First-principles data

Within r²SCAN, PdPtAu6 (P4/mmm) is found to have a cell volume V of 134.9 Å³ and a number of atoms in the cell of 8.

Within vdW-DF-cx, tetragonal TlIF4 (P4/m) is found to have a conventional cell volume of 135.7 Å³, a number of atoms in the cell of 6 and a volume per atom of 22.62 Å³.

trigonal ordered Ba0.5Sr0.5PtGa (P-3m1) was studied in r²SCAN, where its unit cell volume equals 152.8 Å³ and its number of atoms in the cell equals 6.

orthorhombic Ca2OI2 (Ibam) was studied in r2SCAN+rVV10, where its cell volume equals 580.4 Å³ and its number of atoms in the cell equals 20.

Within r²SCAN, rhombohedral La6RuIr2Pt (R3) is found to have a unit cell volume (hexagonal axes) of 901.8 Å³ and a number of atoms in the cell of 30.

Within r2SCAN+U, monoclinic FeSi2O6 (C2) is found to have a volume of the unit cell (Z = 2) of 243.7 Å³.

orthorhombic Ta3V2W3 (Immm) was studied in r²SCAN, where its unit cell volume (16 atoms) equals 256.8 Å³.

Within PBEsol, triclinic Cs2AuCuSeS (P1) (remark: doubtful: it relaxed to a cell whose proportions differ from the given one's by over 8%) is found to have a cell volume V of 213.6 Å³, a number of atoms in the cell of 6 and a volume per atom of 35.60 Å³.

Within MACE-MPA-0 (machine-learned potential), tetragonal ordered Cs0.5Li0.5I (P4/nmm) is found to have a unit cell volume of 339.1 Å³, a number of atoms in the cell of 8 and a volume per atom of 42.39 Å³.

Within PBE+D3(BJ), In2AlGaSSe3 (P3m1) is found to have a unit-cell volume (8 atoms) of 208.2 Å³.

Within PBEsol, cubic titanium phosphide (Fm-3m) is found to have a volume of the conventional unit cell of 119.9 Å³ and a number of atoms in the cell of 8.

Within LDA, orthorhombic Ag3BrI2 (Imm2) is found to have a cell volume (12 atoms) of 367.8 Å³ and a volume per atom of 30.65 Å³.